formula; space group; method; calculated energy band gap [eV]
magnesium carbodiimide; R3̄m; r²SCANh; 5.00
MnNi₂Te₆; C2/m; HSE06; 0.00